Simulation summary

r2SCAN run on Ca2Pd6InB (space group #12) finished: hyperbolic bandwidth = 0.00 eV, mean imaginary part of the interband dielectric function from 800 to 2500 nm = 26